Simulation summary

Calculations on a substitutionally disordered alloy of (Lu0.9In0.1)2Si2O7 (C2/m) with HSE yield a theoretical band gap with spin-orbit coupling of 5.96 eV, a theoretical gap bowing of 3.61 eV and a bowing with spin-orbit coupling of 3.67 eV. Calculations on BaTe3Ti (C2221) with HSE yield a theoretical band gap with spin-orbit coupling of 0.00 eV. With r²SCAN, we obtain for Hf5Mn4Pt (P4/mmm) a theoretical band gap with spin-orbit coupling of 0.00 eV. Calculations on Zr3Ni2Pt2As4 (Pm) with r²SCAN yield a theoretical band gap with spin-orbit coupling of 0.00 eV. With r²SCAN, we obtain for Au2PdPt (R3m) a theoretical band gap with spin-orbit coupling of 0.00 eV. With HSE, we obtain for ordered In0.5Al0.5O (R-3m) a theoretical band gap with spin-orbit coupling of 0.38 eV and a theoretical least direct gap with spin-orbit coupling of 0.38 eV. With HSE, we obtain for BaPt2Sb2 (C2/m) a theoretical band gap with spin-orbit coupling of 0.00 eV. Experiment gives BaPt2Sb2 (CaBe2Ge2 type, P4/nmm) a band gap of 0 eV (a metal, no gap). Calculations on Hg2MnTa2Se6 (C2/m) with r²SCAN+rVV10 yield a theoretical band gap with spin-orbit coupling of 0.00 eV. Calculations on ScRhAu2 (P4/mmm) with r²SCAN yield a theoretical band gap with spin-orbit coupling of 0.00 eV. With r²SCAN, we obtain for Zr12Co6Sb (Im-3) a theoretical band gap with spin-orbit coupling of 0.00 eV. With HSE, we obtain for a random alloy of In0.892Al0.108P (F-43m) a theoretical band gap with spin-orbit coupling of 1.64 eV and a theoretical gap bowing of 0.51 eV. With r²SCAN+rVV10, we obtain for N3W2 (P63/mmc) a theoretical band gap with spin-orbit coupling of 0.00 eV. Calculations on Sm2Ru3Sn5 (I-43m) with r²SCAN (remark: 4f levels left out) yield a theoretical band gap with spin-orbit coupling of 0.00 eV. Calculations on V7Ir6 (R-3m) with r²SCAN yield a theoretical band gap with spin-orbit coupling of 0.00 eV. Calculations on La2Au3In5 (Cmc21) with r²SCAN yield a theoretical band gap with spin-orbit coupling of 0.00 eV. With HSE06+D3, we obtain for AuF48N8O16P7 (Cmmm) a theoretical band gap with spin-orbit coupling of 4.67 eV, a density of 2.78 g/cm³ and an energy above competing phases of 8 meV/atom. With r²SCAN, we obtain for Ga5In4Sn (P4/nmm) a theoretical band gap with spin-orbit coupling of 0.00 eV. Calculations on Sb8Te3 (R-3m) with r²SCAN+rVV10 yield a theoretical band gap with spin-orbit coupling of 0.00 eV. Calculations on Eu2N2Pt (I4/mmm) with r²SCAN yield a theoretical band gap with spin-orbit coupling of 0.00 eV. With r²SCAN, we obtain for Ag3CaSb2 (Immm) a theoretical band gap with spin-orbit coupling of 0.00 eV. With r²SCAN, we obtain for CuGa2IrLa (P4/nmm) a theoretical band gap with spin-orbit coupling of 0.00 eV. With HSE, we obtain for ordered Cd0.125Zn0.875Se (F-43m) a theoretical band gap with spin-orbit coupling of 2.08 eV. With r²SCAN, we obtain for Al3Ca2Ge2MgPt (Amm2) a theoretical band gap with spin-orbit coupling of 0.00 eV. Calculations on Au2PuRbSb2 (P-3m1) with r²SCAN+rVV10 yield a theoretical band gap with spin-orbit coupling of 0.00 eV.